First-principles data

With GLLB-SC, we obtain for Ga4Se3S5 (P1) an average electron effective mass of 0.32 mₑ.
Calculations on W2RuAl3 (P63/mmc) with MACE-MPA-0 (machine-learned potential) (remark: without LO-TO splitting) yield a maximum zone-center phonon frequency (no LO-TO splitting) of 461 cm-1.